Computed values

ordered Cd0.75Zn0.25Se (space group Pm), at 4 GPa / PBEsol / lowest optical phonon at the zone centre (negative if imaginary): 19.17 cm⁻¹
ThCr2Si2-type YIr2Si2, at 9 GPa / LDA / lowest optical phonon at the zone centre (negative if imaginary): 120.4 cm⁻¹